copper zirconium sulfide (Cu<sub>4</sub>ZrS<sub>4</sub>) [No. 121] was studied in r2SCAN+rVV10, where its net magnetic moment μ equals 0.00 μB/atom. Ti<sub>3</sub>Co<sub>6</sub>Ge<sub>2</sub>As [No. 139] was studied in DFT (r2SCAN), where its net magnetic moment μ equals 0.58 μB/atom. Within DFT (r2SCAN), RhSn<sub>4</sub> intermetallic [No. 125] is found to have a net magnetic moment μ of 0.00 μB/atom. barium cobalt oxide (Ba<sub>3</sub>CoO<sub>5</sub>) [No. 140] was studied in r2SCAN+U, where its net magnetic moment μ equals 0.00 μB/atom. Within r2SCAN+D4, HfTeSe [No. 156] is found to have a net magnetic moment μ of 0.00 μB/atom. Within rev-vdW-DF2, Tl2SrXeS2 [R-3m] is found to have a net magnetic moment μ of 0.00 μB/atom. KSbTe [No. 67] was studied in r2SCAN+rVV10, where its net magnetic moment μ equals 0.00 μB/atom. lithium rhodium osmium oxide (Li<sub>4</sub>RhOsO<sub>6</sub>) [No. 5] was studied in DFT (r2SCAN), where its net magnetic moment μ equals 0.00 μB/atom. lutetium chromium fluoride (LuCrF<sub>6</sub>) [No. 148] was studied in r2SCAN+U, where its net magnetic moment μ equals 0.00 μB/atom. Within DFT (r2SCAN), scandium iridium carbide (Sc<sub>3</sub>IrC<sub>4</sub>) [No. 71] is found to have a net magnetic moment μ of 0.00 μB/atom. Within r2SCAN+rVV10, rubidium copper selenide (RbCu<sub>4</sub>Se<sub>3</sub>) [No. 123] is found to have a net magnetic moment μ of 0.00 μB/atom. cesium praseodymium zinc telluride (CsPrZnTe<sub>3</sub>) [No. 63] was studied in DFT (r2SCAN) (remark: 4f moments left out), where its net magnetic moment μ equals 0.00 μB/atom.